Calculated properties

According to r2SCAN+D3(BJ), CuInI4 (C2/m) has a d_min(Cu–first shell) of 2.864 Å and a longest Cu–neighbour distance in the first coordination sphere of 2.881 Å.